Simulation summary

BaZnC2O6 (space group R-3, No. 148) was studied in r2SCAN+rVV10, where its volume of the unit cell (hexagonal axes) equals 365.1 Å³ and its number of formula units Z equals 3.
Within DFT (r2SCAN), Ga2Sc6N (space group Fm-3m, No. 225) is found to have a volume of the unit cell of 676.1 Å³ and a number of atoms in the cell of 36.
freieslebenite PbAgSbS3 was studied in DFT (r2SCAN), where its volume of the unit cell equals 593.5 Å³ and its number of atoms in the cell equals 24.
BeHf (space group Pm-3m, No. 221) was studied in r2SCAN+rVV10, where its volume of the unit cell equals 29.96 Å³ and its number of atoms in the cell equals 2.